{"formula": "Y₂FeRu₃", "sg": "R-3m, No. 166", "xc": "DFT-PBEsol", "minority-spin electron-phonon coupling constant λ": 0.94, "transport EPC parameter in the minority spin channel": 0.87}
{"formula": "WRu₃", "sg": "P6₃/mmc, No. 194", "xc": "DFT-r2SCAN", "electron-phonon coupling strength": 0.87, "proportion of the total e-ph coupling strength λ carried by the three lowest-lying branches [%]": 22, "superconducting transition temperature [K]": 9.2, "anisotropic superconducting transition temperature [K]": 9.7, "superconducting transition temperature from the McMillan formula [K]": 9.4, "Allen-Dynes superconducting critical temperature [K]": 9.8}
{"formula": "Hf₂RhAu₃", "sg": "P4mm, No. 99", "xc": "PBEsol with spin–orbit coupling", "electron-phonon coupling strength": 0.50, "proportion of the total e-ph coupling strength λ carried by the three lowest-lying branches [%]": 53, "superconducting transition temperature [K]": 0.51, "anisotropic superconducting transition temperature [K]": 0.86, "superconducting transition temperature from the McMillan formula [K]": 0.64, "Allen-Dynes superconducting critical temperature [K]": 0.65}
{"formula": "CaNi2Si", "sg": "P63/mmc", "xc": "DFT-r2SCAN", "electron-phonon coupling strength": 0.34, "proportion of the total e-ph coupling strength λ carried by the three lowest-lying branches [%]": 19, "superconducting transition temperature [K]": 0.00, "anisotropic superconducting transition temperature [K]": 0.13, "γ (with electron-phonon mass enhancement) [mJ/(K² mol of formula units)]": 6.8, "Fermi-level density of states g(EF) summed over spin [per eV per atom]": 0.54}
{"formula": "Cu₇Ag", "sg": "Pmmm, No. 47", "xc": "DFT-r2SCAN", "electron-phonon coupling strength": 0.13, "proportion of the total e-ph coupling strength λ carried by the three lowest-lying branches [%]": 20, "superconducting transition temperature [K]": 0.00, "anisotropic superconducting transition temperature [K]": 0.00, "γ (with electron-phonon mass enhancement) [mJ/(K² mol of formula units)]": 6.1, "Fermi-level density of states g(EF) summed over spin [per eV per atom]": 0.28}
{"formula": "D023 HfAl3", "sg": "I4/mmm", "xc": "DFT-r2SCAN", "electron-phonon coupling strength": 0.23, "proportion of the total e-ph coupling strength λ carried by the three lowest-lying branches [%]": 21, "superconducting transition temperature [K]": 0.00, "anisotropic superconducting transition temperature [K]": 0.00, "γ (with electron-phonon mass enhancement) [mJ/(K² mol of formula units)]": 3.0, "Fermi-level density of states g(EF) summed over spin [per eV per atom]": 0.26}